Simulation summary

Task: estimate the HSE06+BSE result for Mg3MoN4 (Pmn2_1, No. 31) (-0.75% equibiaxial strain in (010)).
Answer: binding energy of the lowest direct exciton 0.833 eV, energy of the lowest bright exciton 3.841 eV and refractive index at 589 nm with excitons 2.423